Simulation summary

ordered CaSe$_{0.8}$Te$_{0.2}$ in I4/m, (001) biaxial strain, ε = -1% / M06 / theoretical bandgap energy 3.67 eV
C$_{11}$H$_{11}$NO$_{4}$ in P2$_{1}$ / r2SCAN+rVV10 / formation energy per atom -0.35 eV atom⁻¹
CeRuGe$_{3}$ in Pm$\bar{3}$n / r2SCAN / formation energy per atom -0.62 eV atom⁻¹
CoWTeO$_{6}$ in P2$_{1}$2$_{1}$2 / r2SCAN+U+rVV10 / K$_{0}$ 76 GPa
Zr$_{2}$TiPt$_{4}$Si$_{4}$ in Immm / r2SCAN / theoretical bandgap energy 0.00 eV
gallium selenate (Ga$_{2}$(SeO$_{4}$)$_{3}$) in R$\bar{3}$ / r2SCAN / E above hull 0.0 meV per atom / cohesive energy of the solid 3.82 eV atom⁻¹ / density 4.08 g/cm³; vs experiment: density = 4.13 g/cm³ (rhombohedral, powder, X-ray density)
Zr$_{3}$Sn$_{2}$Se$_{8}$ in C2/m / r2SCAN+rVV10 shifted to the HSE06 gap / RI (long-wavelength limit) 3.52 / ε$_{∞}$ 12.4 / refractive index n (λ = 589 nm) 3.95 / long-wavelength birefringence 0.435 / birefringence value (Δn) at λ = 589 nm 0.255 / photon energy at which the direct absorption coefficient reaches 1 μm⁻¹ 1.25 eV
Ga$_{3}$Al$_{11}$ in Immm / r2SCAN / mean Bader charge on gallium atoms -0.51 e / mean Bader charge on aluminum atoms 0.14 e
CaLaPd$_{4}$Si$_{4}$ in P4/mmm / r2SCAN / CIELAB lightness L* 77 / a* 5 / b* coordinate in CIELAB colour space 16 / C* 17
Y$_{6}$In$_{5}$Al in Cmmm / r2SCAN / partial DOS of Y 4d states at E$_{F}$ per eV and Y atom 0.62 / partial DOS of In 5s states at E$_{F}$ per eV and In atom 0.053 / partial DOS of In 5p states at E$_{F}$ per eV and In atom 0.18 / partial DOS of Al 3p states at E$_{F}$ per eV and Al atom 0.20
SrZrN$_{2}$ in R$\bar{3}$m / r2SCAN shifted to the HSE06 gap / RI (long-wavelength limit) 2.84 / ε$_{∞}$ 8.07 / refractive index n (λ = 589 nm) 3.30 / long-wavelength birefringence 0.100 / birefringence value (Δn) at λ = 589 nm 0.165 / photon energy at which the direct absorption coefficient reaches 1 μm⁻¹ 1.73 eV
CuCoGaF6 in P-31c, at 300 K / r2SCAN+U / median speed of the phonons responsible for heat conduction along the easiest heat-flow direction 1.6 km/s / median lifetime of the phonons responsible for heat conduction along the easiest heat-flow direction 1.6 ps
GaAu$_{2}$Sb in R$\bar{3}$m / PBEsol / formation energy per atom -0.09 eV atom⁻¹
MgRuO$_{4}$ in P2$_{1}$/c, 600 K / r2SCAN / intragrain lattice thermal conductivity along a for a grain size of 100 nm 2.8 W/(m K) / lattice contribution to the thermal conductivity along b within one grain of size 100 nm 3.8 W/(m K) / single-grain lattice thermal conductivity κ$_{l}$ (c axis, 100 nm grain) 4.8 W/(m K)
VCu2 in I4/mmm / r2SCAN / ⟨V$_{Bader}$⟩(V) 11.2 Å3 / ⟨V$_{Bader}$⟩(Cu) 12.8 Å3
V$_{2}$IrPt$_{5}$ in Amm2 / r2SCAN / d$_{NN}$(Pt–Pt) 2.68 Å / shortest V–Pt bond length 2.70 Å / shortest V–Ir bond length 2.71 Å